First-principles data

formula & space group & theory & unit cell volume (40 atoms) [Å³] \\
\hline
MgSO$_3$·5H$_2$O & P$\bar{1}$ & r2SCAN+rVV10 & 335.2 \\